Calculated properties

## TeS2O8 (C2/m), holes
r2SCAN with spin–orbit coupling results
remark: The holes are so heavy that they may hop rather than move in bands, which the calculation assumes
Seebeck coefficient at 900 K (doping 1e+18 per cm³): 828 μV/K
Seebeck coefficient at 900 K (doping 1e+19 per cm³): 630 μV/K
Seebeck coefficient at 900 K (doping 1e+20 per cm³): 431 μV/K
Seebeck coefficient at 900 K (doping 1e+21 per cm³): 228 μV/K

## LiSrScS3 (P21/m, #11)
r2SCAN meta-GGA results
volume: 21.2 Å³ per atom

## SrCa2Al (P4/mmm, #123)
r2SCAN meta-GGA results
cohesive energy: 2.47 eV/atom
density: 2.19 g/cm³

## P-4m2 InGaP2(100) [zincblende (110)] on Fd-3m Ge(110)
r2SCAN+rVV10 with HSE06 band edges results
valence offset (film less substrate): -0.950 eV
conduction offset (film less substrate): 0.160 eV

## Ti2Nb6Sn (C2/m)
r2SCAN meta-GGA results
interband ε2 (0.5 eV): 115
interband ε2 (0.75 eV): 79
interband ε2 (1 eV): 59
interband ε2 (1.25 eV): 41
interband ε2 (1.5 eV): 33
interband ε2 (2 eV): 25

## LaRuBiO6 (P312)
r2SCAN meta-GGA results
remark: doubtful: two programs disagree under PBEsol
mean electron mass: 3.79 electron masses

## TaW2Ge (Ama2, #40)
r2SCAN meta-GGA results
density: 16.37 g/cm³
energy above competing phases: 142 meV/atom
cohesive energy: 6.97 eV/atom
states at Fermi level: 0.38 per eV per atom

## Cs8P2S (Immm, #71)
r2SCAN+rVV10 results
mean electron mass: 0.42 electron masses

## Tl2HgSn3Cl8 (R3m, #160)
r2SCAN+rVV10 results
energy of formation: -1.00 eV per atom

## LiTh2(PO4)3 (Cc, #9)
r2SCAN meta-GGA results
field gradient Vzz (Li): -0.27 ×10²¹ V/m²
field gradient's asymmetry (Li): 0.95
quadrupole coupling size (Li): 0.264 MHz
highest NQR line (Li): 0.151 MHz

## Ca2SnS (R-3m, #166)
r2SCAN+rVV10 results
states at the Fermi level per eV per atom of its element (Ca 3d): 0.096
states at the Fermi level per eV per atom of its element (Sn 5s): 0.022
states at the Fermi level per eV per atom of its element (Sn 5p): 0.43
states at the Fermi level per eV per atom of its element (S 3p): 0.003

## Sc8Ag2Sn (C2/m, #12)
r2SCAN meta-GGA results
shear modulus: 34.2 GPa
Young's modulus: 87.8 GPa
Poisson ratio: 0.28
density: 4.64 g/cm³
hydrostatic bulk modulus: 67.5 GPa
universal anisotropy index: 0.59